First-principles data

With r2SCAN + SOC, we obtain for SrCo2GeAs [I4mm, No. 107] a μ_orb of Co (spins ∥ [110]) of 0.057 μB.

Calculations on ZrTaMn2Ir2Al2 [P-4m2, No. 115] with r2SCAN + SOC yield a mL(Ir) with spins along the a direction of -0.008 μB.

Calculations on γ-MnO(OH) [P21/c] with r2SCAN + SOC yield an orbital moment μL of Mn for b-axis magnetisation of -0.016 μB.

Calculations on intermetallic Hf3Fe2Pd [P4/mmm, No. 123] with r2SCAN + SOC yield an iron orbital moment m_orb for S ∥ c of 0.032 μB, a palladium orbital moment m_orb for S ∥ c of -0.001 μB, a mL(Fe) with spins along the a direction of 0.027 μB and a mL(Pd) with spins along the a direction of 0.011 μB.

Calculations on the silver manganese fluoride AgMnF6 [I4/mmm, No. 139] with r2SCAN + SOC yield a silver orbital moment m_orb for S ∥ c of 0.212 μB, a manganese orbital moment m_orb for S ∥ c of -0.018 μB, a μ_orb of Ag (spins ∥ [1 −1 0]) of 0.076 μB and a μ_orb of Mn (spins ∥ [1 −1 0]) of -0.020 μB.

Calculations on intermetallic Ti3W [Fm-3m, No. 225] with r2SCAN + SOC yield a mL(W) with spins along the a direction of -0.020 μB.

With r2SCAN + SOC, we obtain for the thallium iron sulfide TlFe2S3 [P21/m, No. 11] a m_orb(Fe) for M ∥ [1 0 −0.14] of 0.034 μB and a m_orb(Fe) for M ∥ [0.35 0 1] of 0.034 μB.

Calculations on BaCrF4 [I4/mcm] with r2SCAN + SOC yield a mL(Cr) with spins along the a direction of -0.022 μB.

With r2SCAN + SOC, we obtain for intermetallic TiCu4In [F-43m, No. 216] a titanium orbital moment m_orb for S ∥ c of -0.012 μB and a mL(Ti) with spins along the a direction of -0.012 μB.

With r2SCAN + SOC, we obtain for intermetallic SrVRh2 [P4/mmm, No. 123] a mL(Rh) with spins along the a direction of 0.003 μB.

Calculations on intermetallic Co2NiZn [P4mm, No. 99] with r2SCAN + SOC yield a nickel orbital moment m_orb for S ∥ c of 0.031 μB and a mL(Ni) with spins along the a direction of 0.032 μB.

With r2SCAN + SOC, we obtain for intermetallic TaMnCoIr [Pmmm, No. 47] a mL(Co) with spins along the a direction of 0.065 μB.